Calculated properties

crystal, space group, system, observed, functional, remark, result
CdCo2P2, "I4/mmm, no. 139", +0.75% biaxial strain in the (100) plane, -, r2SCAN, -, unit cell dimension c 8.895 Å; theoretical density 7.295 g/cm3; mean nearest-neighbour distance 2.362 Å; shortest P–X distance (X in the first shell) 2.220 Å; maximum distance from P to its first-shell neighbors 2.240 Å; ε⊥ (normal to the (100) plane) -0.718 %
ScZrRuCo, "P4mm, no. 99", +1.2% biaxial strain in the (100) plane, -, r2SCAN, -, unit cell dimension c 6.384 Å; theoretical density 7.463 g/cm3; mean nearest-neighbour distance 2.760 Å; shortest Co–X distance (X in the first shell) 2.737 Å; maximum distance from Co to its first-shell neighbors 3.266 Å; ε⊥ (normal to the (100) plane) -0.669 %
MgGeP2, P-4m2, -1.5% uniaxial strain along [100], "unstrained MgGeP2 (sphalerite, F-43m): density 2.92 g/cm³ (298 K, X-ray)", r2SCAN, -, unit cell dimension c 5.955 Å; theoretical density 3.041 g/cm3; mean nearest-neighbour distance 2.384 Å; shortest Mg–X distance (X in the first shell) 2.492 Å; maximum distance from Mg to its first-shell neighbors 2.497 Å; mean strain normal to the load axis 0.294 %
Ag2CuAsTe4, "I-4, no. 82", +2% biaxial strain in the (110) plane, -, r2SCAN, -, unit cell dimension c 12.13 Å; theoretical density 5.918 g/cm3; mean nearest-neighbour distance 2.630 Å; shortest As–X distance (X in the first shell) 2.667 Å; maximum distance from As to its first-shell neighbors 2.685 Å; ε⊥ (normal to the (110) plane) -1.887 %
ordered Zr2Ge0.5Si0.5, "I422, no. 97", -4.5% biaxial strain in the (100) plane, -, r2SCAN, -, unit cell dimension c 5.113 Å; theoretical density 6.957 g/cm3; mean nearest-neighbour distance 2.700 Å; shortest Si–X distance (X in the first shell) 2.556 Å; maximum distance from Si to its first-shell neighbors 2.831 Å; ε⊥ (normal to the (100) plane) 2.994 %
rutile tin(IV) oxide, -, -2.4% biaxial strain in the (100) plane, "unstrained SnO2 (P42/mnm): a = 4.72, c = 3.17 Å; unstrained SnO2 (cassiterite, P42/mnm): density 6.95 g/cm³ (single crystal)", HSE06, -, unit cell dimension c 3.112 Å; theoretical density 7.071 g/cm3; mean nearest-neighbour distance 2.038 Å; shortest Sn–X distance (X in the first shell) 2.038 Å; maximum distance from Sn to its first-shell neighbors 2.061 Å; ε⊥ (normal to the (100) plane) 3.055 %
strontium dioxide (SrO2), "I4/mmm, no. 139", -1% uniaxial strain along [100], "unstrained SrO2 (CaC2 type, I4/mmm): c = 6.59 Å; unstrained SrO2 (tetragonal, I4/mmm): density 4.78 g/cm³ (298 K)", HSE06, -, unit cell dimension c 6.716 Å; theoretical density 4.759 g/cm3; mean nearest-neighbour distance 1.844 Å; shortest Sr–X distance (X in the first shell) 2.599 Å; maximum distance from Sr to its first-shell neighbors 2.625 Å; mean strain normal to the load axis 0.270 %
Pb4GeS2Se3, "R-3m, no. 166", -1% biaxial strain in the (11-20) plane, -, HSE06, -, unit cell dimension c 51.46 Å; theoretical density 7.561 g/cm3; mean nearest-neighbour distance 2.925 Å; shortest S–X distance (X in the first shell) 2.949 Å; maximum distance from S to its first-shell neighbors 2.982 Å; ε⊥ (normal to the (11-20) plane) 0.713 %
ScAlPAs, "R3m, no. 160", +1% biaxial strain in the (11-20) plane, -, r2SCAN, -, unit cell dimension c 41.15 Å; theoretical density 2.990 g/cm3; mean nearest-neighbour distance 2.481 Å; shortest P–X distance (X in the first shell) 2.387 Å; maximum distance from P to its first-shell neighbors 2.592 Å; ε⊥ (normal to the (11-20) plane) -0.879 %
Zr2CN4, "P-3m1, no. 164", -, -, HSE06, doubtful, unit cell dimension c 8.017 Å